Simulation summary

WC-type ZrSe (P$\bar{6}$m2) | SevenNet-0 (machine-learned potential) | unit cell volume (2 atoms): 40.91 Å³ | volume per atom: 20.45 Å³
rhombohedral Be$_2$P$_2$Se$_6$ (R$\bar{3}$) | r2SCAN+rVV10 | unit cell volume (hexagonal axes): 625.8 Å³ | number of formula units Z: 3
cubic V$_2$CrCo$_3$Ga$_2$ (Pn$\bar{3}$m) | GGA-PBE | unit cell volume: 193.4 Å³ | number of atoms in the cell: 16
Pr3Ni4Ge4 (Immm) | r²SCAN | unit cell volume: 414.0 Å³ | number of formula units Z: 2
RbPb2Cl5 (P21/c) | HSE | unit cell volume (32 atoms): 949.4 Å³ | volume per atom: 29.67 Å³
Hg3SSeTe (#156) | TPSS | unit cell volume: 188.5 Å³ | number of formula units Z: 1 | volume per atom: 31.41 Å³
Ni2In-type MnFeGe (P63/mmc) | MACE-MPA-0 (machine-learned potential) | unit cell volume (6 atoms): 74.81 Å³
orthorhombic Rb$_3$AlSb$_2$ (Ibam) | r2SCAN+rVV10 | unit cell volume: 967.0 Å³ | number of formula units Z: 4 | volume per atom: 40.29 Å³
rhombohedral Al$_3$B$_5$ (R$\bar{3}$m) | r²SCAN | unit cell volume (hexagonal axes): 431.0 Å³ | number of formula units Z: 6
In4PAs2Sb (I-4) | GGA-PBEsol | unit cell volume (16 atoms): 463.2 Å³ | volume per atom: 28.95 Å³
orthorhombic TmAu$_3$ (Pmmn) | r²SCAN | unit cell volume: 153.4 Å³ | number of formula units Z: 2
monoclinic Ru$_2$CoNi (P2/m) | GGA-PBEsol | unit cell volume (Z = 1): 47.97 Å³ | volume per atom: 11.99 Å³